Calculated properties

crystal  symmetry  theory  remark  result
CSi2O6  C2  r2SCAN meta-GGA  -  conventional cell volume (Z = 2) 185.1 Å³
RuNi2AgAl4  P4/mmm, tetragonal  HSE06 hybrid DFT  -  conventional cell volume 105.3 Å³; number of formula units Z 1
antifluorite K2O  -  r2SCAN+D4  -  conventional cell volume 256.2 Å³; number of atoms in the cell 12
Cs2PdC2  P-3m1, trigonal  PET-OMAD-S (machine-learned potential)  -  conventional cell volume (Z = 1) 141.1 Å³; volume per atom 28.21 Å³
Cs4K2SbP  P-6m2, hexagonal  DFT (PBEsol)  -  conventional cell volume 355.3 Å³; number of formula units Z 1; volume per atom 44.41 Å³
Ta3Mo3N4  P4mm, tetragonal  DFT (PBE)  -  conventional cell volume (Z = 1) 117.3 Å³
MgZn3S2Se2  Pm, monoclinic  HSE06 hybrid DFT  -  conventional cell volume 178.1 Å³; number of atoms in the cell 8
Mn3GeC  I4/mcm  r2SCAN meta-GGA  doubtful  conventional cell volume (20 atoms) 235.3 Å³; volume per atom 11.76 Å³
LaAuO3  Pbcm  r2SCAN meta-GGA  -  conventional cell volume (20 atoms) 302.0 Å³
TcO2  Fm-3m, cubic  DFT (PBE)  -  conventional cell volume 116.1 Å³; number of formula units Z 4; volume per atom 9.676 Å³
Nb2GeO6  C2/c, monoclinic  DFT (PBEsol)  -  conventional cell volume (Z = 4) 451.1 Å³; volume per atom 12.53 Å³
Hf3S2Se2Te2  C2/m, monoclinic  PBE+D3(BJ)  -  conventional cell volume (18 atoms) 458.3 Å³
LaPdCu  P-6m2, hexagonal  r2SCAN meta-GGA  -  conventional cell volume (3 atoms) 64.83 Å³
TlSeO3F  P21/m, monoclinic  DFT (PBEsol)  -  conventional cell volume (Z = 2) 194.3 Å³; volume per atom 16.19 Å³
ReSi  P213  vdW-DF2  -  conventional cell volume 118.2 Å³; number of formula units Z 4
PbGe7  I-42m  MACE-MPA-0 (machine-learned potential)  -  conventional cell volume 404.0 Å³; number of atoms in the cell 16; volume per atom 25.25 Å³